Simulation summary

At the DFT-HSE06 level, Mn incorporated on the Co sublattice (MnCo) (6-fold site) in inverse spinel NiCo₂O₄ (No. 74) (1 in 8) shows a cell spin magnetic moment of 20 μB and a highest spin moment of any atom of 2.841 μB.
According to DFT (LDA), As incorporated on the Se sublattice (AsSe) (next to 4 Cd) in beryllium cadmium selenide BeCd₄Se₅ (No. 82) (1 in 15) (remark: doubtful: the moment doesn't fit the electron count, so bands are partly filled on this k-mesh) has a cell spin magnetic moment of 0.763 μB and a highest spin moment of any atom of 0.165 μB.
According to r2SCAN+rVV10, Re incorporated on the Zn sublattice (ReZn) in zinc telluride ZnTe (No. 181) (1 in 12) has a cell spin magnetic moment of 1 μB and a highest spin moment of any atom of 0.792 μB.
At the DFT (LDA) level, a neutral Cd vacancy (VCd) (next to 3 S and 1 Se) in Mg₃Cd₃S₅Se (No. 6) (24-atom cell) shows a cell spin magnetic moment of 0.000 μB and a highest spin moment of any atom of 0.000 μB.